According to r2SCAN+rVV10 with HSE06 band edges, Sb-site C in potassium antimonide KSb [P21/c] (site 4e at 0.32 0.6 0.29) has a zero-phonon transition energy for hole capture by the q = -1 defect of 0.98 eV, a structural relaxation energy after a defect of charge -1 captures a hole of 0.31 eV, a mean phonon energy ħω for hole capture at q = -1 of 9 meV, a lower bound to the Huang-Rhys S factor for hole capture at a centre in charge state -1 of 33.3, a crossing-point barrier for nonradiative multiphonon hole capture by the center in charge state -1 of 0.35 eV and a luminescence band maximum for radiative capture of a hole by the defect with charge -1 of 0.67 eV. At the r²SCAN level, intermetallic Sc4NiBi2 [I4/mcm] shows a cell volume per atom of 23.6 A^3/atom. At the r²SCAN level, the lead indium oxide PbIn2O5 [Cmcm] shows an In 5p PDOS per atom integrated over occupied states of 0.7, an indium 5p band centre (filled states only, valence band top at zero) of -2.70 eV, an O 2p PDOS per atom integrated over occupied states of 4.9 and an oxygen 2p band centre (filled states only, valence band top at zero) of -1.92 eV. At the r2SCAN+rVV10 with HSE06 band edges level, Y-site Co in barium yttrium silver telluride BaYAgTe3 [Cmcm] (remark: further charges may be stable) shows a (-/2-) charge transition level above the VBM of 1.00 eV and a (-/2-) charge transition level below the CBM of 0.36 eV. At the PBEsol+DMFT at 600 K with a fixed double counting level, TiMoC2 [R-3m] shows a relative DMFT spectral weight of the magnetic ions at the poorer gap edge (taken as 0 for no gap or a gap set by a wide band) of 0.00 %. At the MN15 level, the potassium sodium magnesium arsenide KNaMg2As2 [P4mm] shows a computed minimum direct energy gap of 2.931 eV. At the r2SCAN+rVV10 level, CsPt3IrTe2S6 [P-3m1] shows a cell volume per atom of 27.6 A^3/atom. According to r²SCAN, intermetallic La8Ti [I4/mmm] has a magnetic moment at the Ti site of 2.16 μB. According to r2SCAN+U+rVV10, Cl2 Ni2 O8 Sr1 Te3 [P21/c] has an electron band mass of 5.20 m_e. According to r²SCAN, the silver zinc oxide Ag2ZnO2 [C2/c] has a max. principal κ_L (300 K, BTE, r2SCAN) of 4.81 W/m-K. According to r²SCAN, intermetallic Hf3Ir2Au3 [P-62m] has a (ρλ)_max (worst transport axis) of 25.6 ×10⁻¹⁶ Ω m². At the r2SCAN+rVV10 with HSE06 band edges level, W(110) on ZnWO4(010) (wolframite structure) shows a Schottky barrier Φ_n of 0.33 eV. At the r²SCAN level, NiAs-type CrS [P63/mmc] (on the lattice of NbS) shows a total magnetic moment per atom of 1.94 Bohr magnetons per atom. At the r²SCAN level, the calcium silver fluoride Ca2AgF6 [P-1] shows a stiffness matrix element C24 of -10.3 GPa, a stiffness matrix element C25 of -0.5 GPa, a stiffness matrix element C26 of 9.4 GPa, a stiffness matrix element C34 of -4.5 GPa, a stiffness matrix element C35 of 1.8 GPa and a stiffness matrix element C36 of 2.1 GPa. According to r²SCAN, intermetallic MgZrIrIn [F-43m] has a phonon frequency ω of the mode with the highest Raman intensity of 174 1/cm, an integrated intensity of the strongest Raman line as a percentage of the total of 71, a scattering efficiency per unit path length and solid angle of the strongest Raman peak of 6600 ×10⁻⁹ per cm per sr, a total Raman scattering efficiency of 9400 ×10⁻⁹ per cm per sr and a mean ε_∞ of 18.60. According to r²SCAN, the lanthanum nickel gallium germanide La2Ni4GaGe3 [P-4m2] has a nearest-neighbour Ni–Ge distance of 2.42 Å, a nearest-neighbour Ni–Ga distance of 2.44 Å and a nearest-neighbour La–Ni distance of 3.20 Å.